Simulation summary

Hf₃PN₆ [Cmc2₁, No. 36], hole-type charge carriers by HSE06 with spin–orbit coupling => Seebeck coefficient at 300 K (doping 1e+18 per cm³) 1 μV/K, Seebeck coefficient at 300 K (doping 1e+19 per cm³) 1 μV/K, Seebeck coefficient at 300 K (doping 1e+20 per cm³) 2 μV/K, Seebeck coefficient at 300 K (doping 1e+21 per cm³) 1 μV/K